Simulation summary

[r²SCAN+U+rVV10] Br6 Cu2 K2 Na1 in C2/m: mean atoms-in-molecules (AIM) basin volume for K = 23.3 Å³, mean atoms-in-molecules (AIM) basin volume for Na = 9.4 Å³, mean atoms-in-molecules (AIM) basin volume for Cu = 16.2 Å³, mean atoms-in-molecules (AIM) basin volume for Br = 40.2 Å³
[hybrid DFT (HSE06)] Al3 In1 N4 in Cm, N on the In site (N(In)): trap level Et − Ev (-/0) = 2.03 eV, trap depth Ec − Et (-/0) = 1.47 eV
[DFT (r2SCAN)] Ba2GeO4 (dibarium germanate) in P21/c, (011) face, top layer 2 O, then Ba, from the bulk band edges: surface ionization energy = 5.23 eV
[DFT (r2SCAN)] La1 N3 Y2 in C2/m: distance to the convex hull = 50 meV/atom, cohesive energy = 6.19 eV/atom, density = 6.22 g/cm^3
[DFT (r2SCAN)] Ba2 Ga4 Ge1 Pd3 in P-4m2: mean atoms-in-molecules (AIM) basin volume for Ba = 25.1 Å³, mean atoms-in-molecules (AIM) basin volume for Pd = 23.6 Å³, mean atoms-in-molecules (AIM) basin volume for Ga = 18.0 Å³, mean atoms-in-molecules (AIM) basin volume for Ge = 22.5 Å³
[DFT (r2SCAN)] Gd2Zr2O7 (gadolinium zirconate) in C2/m: C44 = 16.6 GPa, C55 = 45.1 GPa, C66 = 35.5 GPa, C15 = -15.9 GPa, C25 = 30.7 GPa, C35 = 4.2 GPa
[DFT (r2SCAN)] Cd1 Cu2 Ge1 Te4 in I-4, under biaxial strain of -4.5% in the (001) plane, other dimensions fixed: ⟨dNN⟩ = 2.533 Å, shortest Te–neighbor distance in the first coordination shell = 2.489 Å, maximum distance from Te to its first-shell neighbors = 2.728 Å
[DFT (r2SCAN)] PaCo2Ni in P4/mmm: worst-axis resistivity scaling figure of merit ρ0 × λ = 15.6 ×10⁻¹⁶ Ω m², spin polarization of the current = -5 %
[DFT (r2SCAN)] Na2ZnSnO4 in P2/m: formation energy per atom = -1.82 eV/atom
[DFT (r2SCAN)] TaMoSi in P-62m: shear modulus = 132 GPa, modulus of elasticity in tension = 335 GPa, Poisson ratio = 0.27, density = 11.1 g/cm^3, bulk modulus under hydrostatic loading = 244 GPa, universal anisotropy index A^U = 0.12
[r²SCAN+rVV10 and r²SCAN] Ag(C2H6N2S)(CN) in P-1: electron Fröhlich coupling constant = 4.02, electron polaron binding energy = 114 meV, m*_pol (electron) = 6.2 m_0, Fröhlich α (holes) = 3.91, hole polaron stabilization energy = 118 meV, average energy of the polar longitudinal-optic modes = 28 meV
[DFT (r2SCAN)] Ca2 Ge2 O10 Ti1 Zr1 in P-1, (110) face, top layer O, then O, O, O and Ca2ZrTiGe2O2: occupied surface-state energy referenced to the valence band top = 0.56 eV, mean of the two principal surface stresses (tension positive) = 1.9 N/m
[r²SCAN+SOC] Cr2 O8 Pb1 Tl2 in R-3m, conduction-band electrons: Seebeck coefficient at 300 K and a carrier concentration of 1e+18 cm⁻³ = -597 μV K⁻¹, Seebeck coefficient at 300 K and a carrier concentration of 1e+19 cm⁻³ = -399 μV K⁻¹, Seebeck coefficient at 300 K and a carrier concentration of 1e+20 cm⁻³ = -203 μV K⁻¹, Seebeck coefficient at 300 K and a carrier concentration of 1e+21 cm⁻³ = -45 μV K⁻¹
[DFT (r2SCAN)] Hf3Cu2Zn7 in R-3m: shear modulus = 62.2 GPa, modulus of elasticity in tension = 161 GPa, Poisson ratio = 0.29, density = 10.2 g/cm^3, bulk modulus under hydrostatic loading = 129 GPa, universal anisotropy index A^U = 0.03
[DFT-PBEsol] S2 Sn1 Sr1 in Pmn21, (110) face, 11.7 Å slab: surface electron affinity (EA) = 2.69 eV
[DFT (r2SCAN)] Al2 Ca1 Sn2 in P-3m1: Ca 3d contribution to N(EF) in states per eV per Ca atom = 0.10, Al 3p contribution to N(EF) in states per eV per Al atom = 0.061, Sn 5s contribution to N(EF) in states per eV per Sn atom = 0.018, Sn 5p contribution to N(EF) in states per eV per Sn atom = 0.13